First-principles data

[r²SCAN] ScV2Al4 (space group I4/mmm, No. 139): ε′(633 nm) = 8.1, ε2 at 633 nm = 23
[r²SCAN] CaScInGa (space group P4mm): ε′(633 nm) = 0.29, ε2 at 633 nm = 24
[r²SCAN] TaSe4 (space group P4/mcc, No. 124): ε′(633 nm) = 12, ε2 at 633 nm = 11
[r²SCAN] Yb2Cu4As3 (space group P-62m, No. 189): ε′(633 nm) = 12, ε2 at 633 nm = 9.3
[r²SCAN] Ni6AlSi (space group P4/mmm): ε′(633 nm) = -9.6, ε2 at 633 nm = 20
[r²SCAN+rVV10] rock salt scandium bismuthide (space group Fm-3m, No. 225): ε′(633 nm) = 9.1, ε2 at 633 nm = 18
[r²SCAN+rVV10] PdAuTe4 (space group C2/m, No. 12): ε′(633 nm) = -24, ε2 at 633 nm = 19
[r²SCAN] ScAg7Zn5 (space group Imm2): ε′(633 nm) = -16, ε2 at 633 nm = 13
[r²SCAN] Au2Zn2In (space group I4/mmm, No. 139): ε′(633 nm) = -20, ε2 at 633 nm = 22
[r²SCAN] Ba3Au2Sn2 (space group C2/m, No. 12): ε′(633 nm) = 2.8, ε2 at 633 nm = 13
[r²SCAN] AcGa (space group Cmcm, No. 63): ε′(633 nm) = 4.8, ε2 at 633 nm = 21
[r²SCAN] CaPtInSn (space group Cmc21, No. 36): ε′(633 nm) = 0.03, ε2 at 633 nm = 17